Computed values

DFT (PBEsol) run on LaCdIn5 (space group P4/mmm) finished: Poisson's ratio (Voigt–Reuss–Hill average) = 0.325, polycrystalline P-wave velocity = 3.279 km s⁻¹, aggregate shear-wave velocity V_S = 1.669 km s⁻¹, θ_D from elastic constants = 187.6 K
r²SCAN with HSE06 band edges run on yavapaiite-type BaGe(PO4)2 (space group C2/m), point defect V(Ba), in the growth limit that most favours this defect finished: formation energy (E_F = E_g/2) = 0.34 eV
DFT (PBEsol) run on ordered Ba0.75Sr0.25CaSn (space group Pm) finished: B_0 = 30 GPa
DFT (PBEsol) run on Cs2CoCl6 (space group Fm-3m) finished: E_f = -1.3 eV atom⁻¹
r²SCAN+rVV10 run on C16H12CuN8 (space group C2/c) finished: copper electric field gradient (V_zz) = -12.8 ×10²¹ V/m², η_Q(Cu) = 0.33, magnitude of the Cu quadrupole coupling constant = 68.2 MHz, highest nuclear quadrupole resonance frequency of copper = 34.7 MHz
r²SCAN+rVV10 run on NaICl2 (space group R-3m) finished: E_f = -1.2 eV atom⁻¹
r2SCAN meta-GGA run on CaCo5P3 (space group Cmcm) finished: elastic tensor component C11 = 306 GPa, elastic tensor component C12 = 94.5 GPa, elastic tensor component C13 = 126 GPa, elastic tensor component C22 = 347 GPa, elastic tensor component C23 = 83.1 GPa, elastic tensor component C33 = 309 GPa
HSE06 hybrid DFT run on a-Zr16.67Si16.67O66.67, substitutional vanadium on the Zr site (remark: this method failed its lab check; a learned potential made the glass) finished: standard deviation of the (+1/0) trap level above E_V among sites = 0.40 eV, standard deviation of the (0/-1) trap level above E_V among sites = 0.36 eV, standard deviation of the (-1/-2) trap level above E_V among sites = 0.48 eV
r2SCAN meta-GGA run on Am2Sn2O7 (space group Fd-3m) finished: tin electric field gradient (V_zz) = 7.61 ×10²¹ V/m², η_Q(Sn) = 0.00
r2SCAN meta-GGA run on ordered InP0.25As0.25Sb0.5 (space group Pmm2) finished: softest optical mode frequency at q = 0 (negative if unstable) = 37.01 cm^-1, direction-averaged lattice contribution to the thermal conductivity at 300 K = 10.53 W m⁻¹ K⁻¹, average lattice thermal conductivity of the isotopically pure crystal at 300 K = 10.57 W m⁻¹ K⁻¹
WC run on LiCu3 (space group Pm-3m), [110]–[001] shear strain: +2.4% finished: calculated band gap E_g = 0.0 eV
r2SCAN meta-GGA run on Sc6TeO12 (space group R-3) finished: E_f = -3.3 eV atom⁻¹